First-principles data

We ran DFT-PBEsol on CaZn$_{2}$P$_{2}$ (P$\bar{3}$m1) and found that its unit-cell volume (5 atoms) is 92.66 Å³ and its volume per atom is 18.53 Å³.

When Sn$_{3}$SbO$_{4}$F$_{3}$ (R3) is calculated with r2SCAN+rVV10, the cell volume V (hexagonal axes) is 563.3 Å³ and the number of atoms in the cell is 33.

When ZrTaC$_{2}$ (R$\bar{3}$m) is calculated with DFT-PBEsol, the unit cell volume (hexagonal axes, 12 atoms) is 141.2 Å³.

When In4GaAlN6 (P3m1) is calculated with DFT (LDA), the unit cell volume is 163.3 Å³ and the number of formula units Z is 1.

We ran optB88-vdW on PtCu$_{2}$ (I4/mmm) and found that its volume of the conventional unit cell (Z = 2) is 79.36 Å³.

We ran PET-OMAD-S (machine-learned potential) on Ti3NbPt2 (P4/mmm) and found that its unit-cell volume is 94.43 Å³ and its number of formula units Z is 1.

We ran DFT (r2SCAN) on Ta$_{2}$BC (Cmcm) and found that its unit cell volume is 181.0 Å³ and its number of atoms in the cell is 16.

When Bi2GeN2O2 (P-3m1) is calculated with DFT-PBEsol, the volume of the conventional unit cell is 119.5 Å³, the number of formula units Z is 1 and the volume per atom is 17.08 Å³.

We ran DFT-PBE on bismuth-I and found that its cell volume V (hexagonal axes, 6 atoms) is 221.1 Å³.

We ran r2SCAN+U on LiUF$_{5}$ (I4$_{1}$/a) and found that its cell volume V (112 atoms) is 1439 Å³ and its volume per atom is 12.85 Å³.

We ran DFT-PBEsol on In$_{3}$SnPb$_{2}$Sb$_{3}$ (R3) and found that its cell volume (hexagonal axes, 27 atoms) is 790.0 Å³.

We ran hybrid DFT (HSE06) on TaRuCoPt (P2/m) and found that its unit cell volume (Z = 1) is 55.18 Å³.